DFT results

r²SCAN+rVV10 gives Cs3TmBi2Se6 in C2/m a m*_DOS (electrons) of 0.69 m_0, an electron effective density of states (Nc) at 300 K of 1.4e+19 cm^-3, an energy separation to the next conduction band of 0.92 eV, an effective mass of a hole (m*h) of 0.91 m_0, a mdh* of 3.2 m_0 and an effective DOS Nv (T = 300 K) of 1.4e+20 cm^-3.
Boltzmann equation in r²SCAN+rVV10, with Sr's mass set to 175 predicts that SrAs2O6 in P63/mcm (temperature: 300, mass of: Sr, mass: 175.0) has a share of κ_lat due to interband phonon tunnelling at 300 K (r2SCAN, Boltzmann equation, mass substitution on one element) of 1.90 %, a 4-phonon to total scattering rate ratio τ_4ph⁻¹/τ_tot⁻¹ for heat-carrying modes with one element's mass rescaled (phonon BTE, r2SCAN, 300 K) of 3.2 %, a κ-weighted median phonon MFP at 300 K with mass substitution on one element (Boltzmann transport, r2SCAN meta-GGA) of 31.7 nm, a κL along a at 300 K (BTE, r2SCAN, one element's mass modified) of 16.65 W/m·K, a r2SCAN lattice thermal conductivity κ_lat in the b direction at 300 K from the Boltzmann transport equation with one element's mass altered of 16.65 W/m·K and a κph ∥ c (300 K, phonon BTE, DFT-r2SCAN, modified mass for one element) of 7.60 W/m·K.
PBEsol predicts that tetragonal SrPtGe3 in I4mm (uniaxial [001] strain of +3.6%, laterally clamped) has an electronic density of states near the Fermi level (within about 0.2 eV) of 0.328 states/eV per atom, a total energy per atom referenced to zero strain of 10.36 meV per atom and a uniaxial normal stress (compression negative) of 4.454 GPa.
the study of a defect in DD-RSH-CAM (with r²SCAN+rVV10's lattice and size correction) gives S vacancy in LaSCl in P21/c an anion vacancy donor level below the conduction band minimum (DD-RSH-CAM) of 1.16 eV and a depth of the deepest CTL from the closest band edge (DD-RSH-CAM functional) of 1.86 eV.
r²SCAN gives orthorhombic CuZnSnO4 in Imma an average on-site harmonic force constant for copper of 205 N/m, an average on-site harmonic force constant for zinc of 143 N/m, an average on-site harmonic force constant for tin of 433 N/m and an average on-site harmonic force constant for oxygen of 208 N/m.
r²SCAN gives CuMoO3F2 in P21/m a vibrational free energy at 50 K of 65 meV per atom, a vibrational free energy at 100 K of 63 meV per atom, a vibrational free energy at 200 K of 52 meV per atom, a vibrational free energy at 298 K of 34 meV per atom, a vibrational free energy at 600 K of -59 meV per atom and a vibrational free energy at 1000 K of -238 meV per atom.
r²SCAN with HSE06 band edges gives a lithium substitutional on zinc in 15R-ZnS (lattice site 3a (0 0 0), growth environment most favourable for its incorporation) (remark: further charges may be stable) an energy of defect formation with the Fermi level at the gap centre of -0.19 eV.
r²SCAN predicts that the (010) surface plane of orthorhombic Mg2GaVN4 in Pmn21 (outermost layer Mg2N2, subsurface GaVN) has a Δz of surface N (positive away from the slab center) of -0.03 angstrom and a Δz of surface Mg (positive away from the slab center) of -0.22 angstrom.